Computed values

Compound	Space group	Functional	Result
In2S4Sc	C2/m	r2SCAN+D3(BJ)	volume of the conventional unit cell 336.2 Å³; number of formula units Z 2
Te2V	C2/m	r2SCAN+rVV10	volume of the conventional unit cell 155.3 Å³; number of formula units Z 2
Ag3Cu3P2S8	P1	r2SCAN meta-GGA	volume of the conventional unit cell (Z = 1) 307.0 Å³; volume per atom 19.19 Å³
3R-S2W	R3m	GFN1-xTB (tight binding)	volume of the conventional unit cell (hexagonal axes, Z = 3) 152.5 Å³
NOTi10	P-1	r2SCAN meta-GGA	volume of the conventional unit cell 179.5 Å³; number of atoms in the cell 12
Ca3N4Np	I4/mmm	r2SCAN meta-GGA	volume of the conventional unit cell (Z = 2) 232.8 Å³
L10 PtZn	-	DFT (PBEsol)	volume of the conventional unit cell 27.97 Å³; number of atoms in the cell 2
CsLaO12P4	P21	r2SCAN meta-GGA	volume of the conventional unit cell (36 atoms) 597.2 Å³; volume per atom 16.59 Å³
BiEuO5Th	P4/nmm	r2SCAN+rVV10	volume of the conventional unit cell (Z = 2) 246.6 Å³
TiRuP	P-62m	r2SCAN meta-GGA	volume of the conventional unit cell 122.9 Å³; number of atoms in the cell 9; volume per atom 13.65 Å³
B3FeNi2V	Pnma	r2SCAN meta-GGA	volume of the conventional unit cell 242.8 Å³; number of atoms in the cell 28; volume per atom 8.670 Å³
Al3AsGaN3	Pm	r2SCAN meta-GGA	volume of the conventional unit cell (8 atoms) 105.9 Å³